When SiGe3C4 (P-43m) is calculated with PET-OMAD-S (machine-learned potential), the cell volume V is 91.85 Å³ and the number of formula units Z is 1.
When Ga2AuRbBr8 (P-3) is calculated with r2SCAN+rVV10, the cell volume V (Z = 1) is 371.4 Å³.
When RhTiLa (P4/nmm) is calculated with r2SCAN, the cell volume V (Z = 2) is 132.9 Å³ and the volume per atom is 22.15 Å³.
We ran r2SCAN on ZnAu2SiS4 (I-4) and found that its cell volume V is 326.2 Å³ and its number of formula units Z is 2.
When NbKSe2 (P6_3/mmc) is calculated with HSE06, the cell volume V is 180.6 Å³ and the number of formula units Z is 2.
When Zr6N5O (C2/m) is calculated with HISS, the cell volume V is 284.1 Å³ and the number of formula units Z is 2.
When Hg2Ti6C5 (P6_3/mmc) is calculated with r2SCAN+rVV10, the cell volume V is 325.0 Å³ and the number of atoms in the cell is 26.
When Zn4FeLu (F-43m) is calculated with PET-OMat-S (machine-learned potential), the cell volume V is 371.6 Å³ and the number of atoms in the cell is 24.
We ran WC on gamma-titanium monohydride (P4_2/mmc) and found that its cell volume V (4 atoms) is 38.71 Å³ and its volume per atom is 9.678 Å³.
We ran GAM on Al4SrBaO8 (P1) and found that its cell volume V (14 atoms) is 208.7 Å³ and its volume per atom is 14.91 Å³.
When P4S6 (P21/c) is calculated with r2SCAN+rVV10, the cell volume V (40 atoms) is 938.4 Å³ and the volume per atom is 23.46 Å³.
When Ga4CoRu3La2 (P-4m2) is calculated with PBEsol, the cell volume V is 179.4 Å³ and the number of formula units Z is 1.